{"formula": "Cs₃TlAs₄F₁₆", "sg": "P1", "xc": "r²SCAN", "conventional cell volume (24 atoms) [Å³]": 484.6}
{"formula": "Cd₂STe", "sg": "P3m1", "xc": "DFT-LDA", "unit cell volume [Å³]": 113.5, "number of formula units Z": 1, "volume per atom [Å³]": 28.38}
{"formula": "ZnSnN₂", "sg": "P3m1", "xc": "GGA-PBEsol", "unit-cell volume (Z = 1) [Å³]": 54.10}
{"formula": "NiCuAl₃", "sg": "P3m1", "xc": "BLYP", "conventional cell volume (Z = 1) [Å³]": 74.62, "volume per atom [Å³]": 14.92}
{"formula": "InAl₂P₃", "sg": "I-4m2", "xc": "PET-OMat-S+D3(BJ) (machine-learned potential)", "unit cell volume (12 atoms) [Å³]": 262.2}
{"formula": "CoInZrS₃", "sg": "Cmcm", "xc": "r²SCAN", "volume of the unit cell [Å³]": 503.5, "number of formula units Z": 4, "volume per atom [Å³]": 20.98}
{"formula": "Hf3Co4Ge2Si2", "sg": "Immm", "xc": "r²SCAN", "unit cell volume (22 atoms) [Å³]": 310.2, "volume per atom [Å³]": 14.10}
{"formula": "CsRhS₂", "sg": "R3m", "xc": "r2SCAN+rVV10", "unit cell volume (hexagonal axes) [Å³]": 266.0, "number of atoms in the cell": 12}